Q: What does GGA-PBEsol give for IrCuZnGa [I4̄m2]?
A: The cell volume V (8 atoms) is 105.7 Å³ and the volume per atom is 13.22 Å³.

Q: What does r²SCAN give for Pb₂Cd₂ZnSe₅ [Cm]?
A: The cell volume V is 609.8 Å³ and the number of formula units Z is 2.

Q: What does HSE give for TaNb₂N [Cmmm]?
A: The cell volume V is 117.9 Å³ and the number of atoms in the cell is 8.

Q: What does r²SCAN+SOC give for Nb₃Sc₂Zn [P4/mmm]?
A: The cell volume V (Z = 1) is 112.9 Å³ and the volume per atom is 18.81 Å³.

Task: estimate the HSEsol result for β-Cu2HgI4 [I-42m].
Answer: cell volume V (Z = 2) 449.7 Å³ and volume per atom 32.12 Å³

Q: What does r²SCAN+U give for TiNb₃O₆ [R3̄]?
A: The cell volume V (hexagonal axes, 60 atoms) is 786.0 Å³.

Q: What does r²SCAN give for RbCu₂TaS₄ [Ama2]?
A: The cell volume V (Z = 4) is 781.4 Å³.

Q: What does MACE-MPA-0 (machine-learned potential) give for SnSi₉ [R3m]?
A: The cell volume V (hexagonal axes, 30 atoms) is 655.1 Å³.

Task: estimate the GGA-PBEsol result for Nb₂Rh₂GaBi [I4̄2d].
Answer: cell volume V 451.4 Å³ and number of formula units Z 4

Q: What does r²SCAN give for NbRh [P4/mmm]?
A: The cell volume V (2 atoms) is 31.26 Å³.

Task: estimate the r²SCAN result for NbVInC [P3̄m1].
Answer: cell volume V (Z = 2) 117.0 Å³ and volume per atom 14.63 Å³

Task: estimate the EAM (force field) result for CoNi₃Cu₄ [R3m].
Answer: cell volume V (hexagonal axes, 24 atoms) 272.8 Å³

Task: estimate the r²SCAN result for PbSbF₇ [P1̄].
Answer: cell volume V (18 atoms) 277.4 Å³

Q: What does GGA-PBE give for Sn₄SiGe₃ [P3m1]?
A: The cell volume V (8 atoms) is 234.4 Å³.

Task: estimate the PET-OMat-S (machine-learned potential) result for alpha-Sr2CrO4 [I4/mmm].
Answer: cell volume V 188.3 Å³ and number of atoms in the cell 14

Q: What does r²SCAN give for Pd5Pt2Zn4 [C2/m]?
A: The cell volume V is 316.6 Å³, the number of atoms in the cell is 22 and the volume per atom is 14.39 Å³.